Computed values

r²SCAN run on Gd2Mg3Ni2 (Cmmm) finished: C11 = 69.7 GPa, C12 = 39.9 GPa, C13 = 59.4 GPa, C22 = 77.4 GPa, C23 = 35.1 GPa, C33 = 67.2 GPa
r²SCAN run on trigonal Ba6Ti7Ta9O42 (P3) finished: mass density = 6.80 g/cm3, signed distance to the hull of all other phases (positive above) = 7 meV/atom, atomisation energy per atom = 7.00 eV/atom, total DOS at the Fermi energy = 0.08 per eV per atom
r²SCAN run on rhombohedral NiCo2PdTe6 (R3) finished: PDOS(E_F) of nickel 3d orbitals per eV per atom of Ni = 0.60, PDOS(E_F) of cobalt 3d orbitals per eV per atom of Co = 0.52, PDOS(E_F) of palladium 4d orbitals per eV per atom of Pd = 0.30, PDOS(E_F) of tellurium 5s orbitals per eV per atom of Te = 0.033, PDOS(E_F) of tellurium 5p orbitals per eV per atom of Te = 0.42
r²SCAN run on monoclinic CaPdAu11 (C2/m) finished: total DOS at the Fermi energy calculated with SOC = 0.28 per eV per atom
r2SCAN + spin-orbit coupling run on tetragonal Ta2WFe (P4/mmm) finished: μ_orb of Fe (spins ∥ c) = 0.104 μ_B, m_L(Fe) with spins along the a direction = 0.092 μ_B
r2SCAN + spin-orbit coupling run on monoclinic KFeCr2O7(O2) (P2_1/m) finished: spin-only saturation magnetization μ₀M_s = 0.30 T
r²SCAN run on orthorhombic VRh4Pt (Cmmm) finished: C11 = 420 GPa, C12 = 215 GPa, C13 = 203 GPa, C22 = 421 GPa, C23 = 191 GPa, C33 = 425 GPa
r²SCAN run on CaYPt2P2 (P-3m1) finished: calculated VBM–CBM gap = 0.0 eV
rev-vdW-DF2 run on monoclinic KSbBr4 (C2/m) finished: B_0 = 13 GPa
r²SCAN run on tetragonal Ca2MnPt3Ga4 (P-4m2) finished: calcium electric field gradient (V_zz) = 1.71 ×10²¹ V/m², EFG asymmetry parameter η at the Ca site = 0.28, magnitude of the Ca quadrupole coupling constant = 1.69 MHz, highest nuclear quadrupole resonance frequency of calcium = 0.359 MHz, manganese electric field gradient (V_zz) = 2.02 ×10²¹ V/m², EFG asymmetry parameter η at the Mn site = 0.11
GGA-PBEsol run on CoRu3 (P-6m2) finished: intrinsic resistivity at 300 K = 10 μΩ cm
r²SCAN run on AgMg2GaS4 (I-42m), at 300 K finished: 50% thermal conductivity accumulation frequency = 33 cm⁻¹, 90% thermal conductivity accumulation frequency = 144 cm⁻¹